DFT results

| Compound | Symmetry | Functional | Result |
|---|---|---|---|
| Ca2MnWO6 | R3 | r²SCAN+U | √⟨u_c²⟩ of O at 298 K 0.096 Å; root-mean-square displacement of oxygen perpendicular to the c axis at 298 K 0.086 Å |
| monoclinic barium cobalt fluoride (Ba4Co6F19) | C2 | r²SCAN+U | rms vibrational amplitude of Ba in the a direction at 298 K 0.091 Å; RMS atomic displacement (Ba, b axis, 298 K) 0.093 Å; √⟨u_c²⟩ of Ba at 298 K 0.090 Å; rms vibrational amplitude of Co in the a direction at 298 K 0.090 Å; RMS atomic displacement (Co, b axis, 298 K) 0.094 Å; √⟨u_c²⟩ of Co at 298 K 0.091 Å |
| trigonal nickel manganese selenide (NiMnSe2) | P-3m1 | DFT (r2SCAN) | √⟨u_c²⟩ of Ni at 298 K 0.099 Å; root-mean-square displacement of nickel perpendicular to the c axis at 298 K 0.093 Å; √⟨u_c²⟩ of Mn at 298 K 0.097 Å; root-mean-square displacement of manganese perpendicular to the c axis at 298 K 0.107 Å; √⟨u_c²⟩ of Se at 298 K 0.091 Å; root-mean-square displacement of selenium perpendicular to the c axis at 298 K 0.085 Å |
| tetragonal cesium zinc chloride (Cs3ZnCl5) | I4/mcm | r²SCAN+rVV10 | √⟨u_c²⟩ of Cs at 298 K 0.168 Å; root-mean-square displacement of cesium perpendicular to the c axis at 298 K 0.160 Å; √⟨u_c²⟩ of Zn at 298 K 0.132 Å; root-mean-square displacement of zinc perpendicular to the c axis at 298 K 0.155 Å; √⟨u_c²⟩ of Cl at 298 K 0.173 Å; root-mean-square displacement of chlorine perpendicular to the c axis at 298 K 0.176 Å |
| vanadium dioxide(M1) | P21/c | r²SCAN+U | rms vibrational amplitude of V in the a direction at 298 K 0.072 Å; RMS atomic displacement (V, b axis, 298 K) 0.069 Å; √⟨u_c²⟩ of V at 298 K 0.064 Å; rms vibrational amplitude of O in the a direction at 298 K 0.072 Å; RMS atomic displacement (O, b axis, 298 K) 0.074 Å; √⟨u_c²⟩ of O at 298 K 0.072 Å |
| LiNb2O5 | Cmcm | DFT (r2SCAN) | rms vibrational amplitude of Li in the a direction at 298 K 0.178 Å; RMS atomic displacement (Li, b axis, 298 K) 0.117 Å; √⟨u_c²⟩ of Li at 298 K 0.112 Å; rms vibrational amplitude of Nb in the a direction at 298 K 0.059 Å; RMS atomic displacement (Nb, b axis, 298 K) 0.068 Å; √⟨u_c²⟩ of Nb at 298 K 0.065 Å |
| monoclinic LaCuSeS | P21/c | DFT (r2SCAN) | rms vibrational amplitude of Se in the a direction at 298 K 0.097 Å; RMS atomic displacement (Se, b axis, 298 K) 0.087 Å; √⟨u_c²⟩ of Se at 298 K 0.095 Å; rms vibrational amplitude of S in the a direction at 298 K 0.091 Å; RMS atomic displacement (S, b axis, 298 K) 0.085 Å; √⟨u_c²⟩ of S at 298 K 0.088 Å |
| tetragonal barium hafnium vanadium oxide (Ba2HfVO6) | I4/mmm | r²SCAN+U | √⟨u_c²⟩ of O at 298 K 0.078 Å; root-mean-square displacement of oxygen perpendicular to the c axis at 298 K 0.078 Å |
| Ba3LaBiS6 | R-3c | r²SCAN+rVV10 | √⟨u_c²⟩ of S at 298 K 0.103 Å; root-mean-square displacement of sulfur perpendicular to the c axis at 298 K 0.110 Å |
| monoclinic HfSi2O6 | C2/c | DFT (r2SCAN) | rms vibrational amplitude of Hf in the a direction at 298 K 0.062 Å; RMS atomic displacement (Hf, b axis, 298 K) 0.061 Å; √⟨u_c²⟩ of Hf at 298 K 0.066 Å; rms vibrational amplitude of Si in the a direction at 298 K 0.065 Å; RMS atomic displacement (Si, b axis, 298 K) 0.075 Å; √⟨u_c²⟩ of Si at 298 K 0.064 Å |
| Sn(SCN)F | Pnma | r²SCAN+rVV10 | rms vibrational amplitude of Sn in the a direction at 298 K 0.147 Å; RMS atomic displacement (Sn, b axis, 298 K) 0.156 Å; √⟨u_c²⟩ of Sn at 298 K 0.166 Å; rms vibrational amplitude of C in the a direction at 298 K 0.148 Å; RMS atomic displacement (C, b axis, 298 K) 0.160 Å; √⟨u_c²⟩ of C at 298 K 0.158 Å |
| cerussite (PbCO3) | Pnma | DFT (r2SCAN) | rms vibrational amplitude of Pb in the a direction at 298 K 0.115 Å; RMS atomic displacement (Pb, b axis, 298 K) 0.122 Å; √⟨u_c²⟩ of Pb at 298 K 0.110 Å; rms vibrational amplitude of C in the a direction at 298 K 0.101 Å; RMS atomic displacement (C, b axis, 298 K) 0.103 Å; √⟨u_c²⟩ of C at 298 K 0.111 Å |
| tetragonal EuCuSeF | P4/nmm | DFT (r2SCAN) | √⟨u_c²⟩ of F at 298 K 0.111 Å; root-mean-square displacement of fluorine perpendicular to the c axis at 298 K 0.100 Å |
| tetragonal Sr3CaMn2O5S2 | I-4m2 | DFT (r2SCAN) | √⟨u_c²⟩ of Sr at 298 K 0.092 Å; root-mean-square displacement of strontium perpendicular to the c axis at 298 K 0.081 Å; √⟨u_c²⟩ of Ca at 298 K 0.085 Å; root-mean-square displacement of calcium perpendicular to the c axis at 298 K 0.118 Å; √⟨u_c²⟩ of Mn at 298 K 0.067 Å; root-mean-square displacement of manganese perpendicular to the c axis at 298 K 0.060 Å |
| orthorhombic calcium orthogermanate | Fddd | DFT (r2SCAN) | rms vibrational amplitude of O in the a direction at 298 K 0.093 Å; RMS atomic displacement (O, b axis, 298 K) 0.091 Å; √⟨u_c²⟩ of O at 298 K 0.092 Å |
| tetragonal silver cadmium aluminum telluride (AgCd2AlTe4) | I-42m | r²SCAN+rVV10 | √⟨u_c²⟩ of Ag at 298 K 0.179 Å; root-mean-square displacement of silver perpendicular to the c axis at 298 K 0.175 Å; √⟨u_c²⟩ of Cd at 298 K 0.152 Å; root-mean-square displacement of cadmium perpendicular to the c axis at 298 K 0.153 Å; √⟨u_c²⟩ of Al at 298 K 0.119 Å; root-mean-square displacement of aluminum perpendicular to the c axis at 298 K 0.124 Å |